Calculated properties

Q: What does phonons alone in PBEsol, with the spins held in order, at 300 K give for intermetallic Gd2Ru3Al [P6_3/mmc, no. 194]?
A: The electron MFP for e-ph scattering ℓ_e-ph(300 K) is 1.5 nm and the electron-phonon resistivity ρ_e-ph at T = 300 K is 117.97 uOhm cm.